CsNiCr2O8 (P-1) / r2SCAN+U / electron effective mass: 9.90 electron masses
hexagonal Hf3Zr3AlSb2 (P-62m) / r2SCAN / electrons per atom (filled shells, Hf 5d): 3.1 / band centre from the Fermi level (filled shells, Hf 5d): -1.70 eV / electrons per atom (filled shells, Zr 4d): 3.1 / band centre from the Fermi level (filled shells, Zr 4d): -1.66 eV / electrons per atom (filled shells, Al 3p): 2.4 / band centre from the Fermi level (filled shells, Al 3p): -2.22 eV
bixbyite diindium trioxide (Ia-3), pair made of a substitutional tungsten impurity at the indium site and an indium-site vacancy / r2SCAN (remark: the host may rearrange around W_In–v_In(+3)) / metastable transition level above valence band (+3/+2): 0.58 eV
tetragonal SrCaMo2O8 (I-4m2) / r2SCAN / elastic constant (C11): 138 GPa / elastic constant (C12): 27.4 GPa / elastic constant (C13): 41.6 GPa / elastic constant (C33): 155 GPa / elastic constant (C44): 24.9 GPa / elastic constant (C66): 6.9 GPa
monoclinic In(TeO3)F (P21/c) / r2SCAN+rVV10 / nearest neighbours (Te–O): 1.91 Å / nearest neighbours (In–O): 2.11 Å / nearest neighbours (In–F): 2.19 Å
monoclinic Ba3Ca2Si2N6 (C2/c), T = 600 K / r2SCAN / median free path (heat carriers): 12 nm / median speed (heat carriers): 2.4 km/s / median lifetime (heat carriers): 5.0 ps
monoclinic YSbS3 (P21/m), electron transport / HSE06 with spin–orbit coupling / highest power factor over relaxation time (300 K): 13 ×10¹⁰ W/(m K² s) / highest power factor over relaxation time (600 K): 25 ×10¹⁰ W/(m K² s) / highest power factor over relaxation time (900 K): 33 ×10¹⁰ W/(m K² s)
monoclinic YNb2O6 (C2/m), (10-1) facet / r2SCAN+rVV10 / surface energy: 0.93 J/m²